Calculated properties

* trigonal AlSiSe₃ (space group P3̄1m), electrons in the conduction band: HSE06 + spin-orbit coupling maximum PF/τ at 300 K 17 ×10¹⁰ W/(m K² s), maximum PF/τ at 600 K 51 ×10¹⁰ W/(m K² s), maximum PF/τ at 900 K 85 ×10¹⁰ W/(m K² s)
* orthorhombic LaSi₂P₆ (space group Cmc2₁), Hᵢ, at the chemical potential limit most favorable to the defect: r2SCAN with HSE06 band edges formation energy at the VBM for charge state +1 0.45 eV, formation energy at the VBM for charge state -1 2.42 eV
* orthorhombic GdCrO₃ (gadolinium orthochromite) (space group Pnma), (100) facet, 11.0 Å slab: rMS-RPBEl (remark: not the ground state; doubtful: it includes the strain energy of another functional's geometry) E_surf 1.3 J/m^2
* BiF₃ (010) with a Bi (011̄2) overlayer, lattice match 2: r2SCAN+rVV10 (remark: this method failed a lab check: work of separation) work of separation 0.324 J/m^2
* tetragonal HfSiSe (hafnium silicon selenide) (space group P4/nmm): r2SCAN λep 0.18, proportion of the total e-ph coupling strength λ carried by the three lowest-lying branches 30 %, critical temperature for superconductivity 0.00 K, superconducting Tc from anisotropic theory 0.00 K, phonon-enhanced Sommerfeld coefficient 1.3 mJ/(K² mol of formula units), DOS at EF summed over both spin channels 0.16 per eV per atom
* orthorhombic In₄N₂PAs (space group Pmm2), under 1.5 GPa: r2SCAN cell length a 3.875 Å, b-axis lattice constant 7.764 Å, length of lattice vector c 5.438 Å, ρ 6.020 g/cc, average distance from each atom to its closest neighbor 2.306 Å, shortest N nearest-neighbour distance 2.234 Å
* ScGaAl2N4 (space group Pm), -1.5% biaxial strain in the (100) plane, other dimensions held: DD-RSH-CAM computed minimum vertical band gap 5.189 eV
* orthorhombic Rb₂PuCl₅ (space group Pnma): r2SCAN+U site-projected magnetic moment of Pu 4.73 Bohr magnetons
* monoclinic HgZnP₂O₇ (space group C2): r2SCAN hole mass 16° off [101] 0.87 m_e, hole eff. mass (b direction) 1.3 m_e, hole mass 6° off [101̄] 13 m_e
* tetragonal V₄WMo₄ (space group I4/mmm): r2SCAN EFG tensor eigenvalue Vzz for Mo 0.80 ×10²¹ V/m², quadrupole asymmetry parameter for molybdenum 0.18, magnitude of the Mo quadrupole coupling constant 0.425 MHz, position of the highest-frequency peak in the molybdenum NQR spectrum 0.127 MHz
* kesterite Ag₂ZnGeS₄: r2SCAN 1D u_rms(Ag) at 0 K 0.055 Å, 1D u_rms(Zn) at 0 K 0.050 Å, 1D u_rms(Ge) at 0 K 0.042 Å, 1D u_rms(S) at 0 K 0.053 Å
* cubic TaNiSi (space group F4̄3m), -1% isotropic strain within the (001) plane: PBEsol+DMFT largest persistent d-electron local moment in the paramagnet 0.037 Bohr magnetons, maximum instantaneous local moment of a d shell 1.033 Bohr magnetons, mass enhancement m*/m 1.054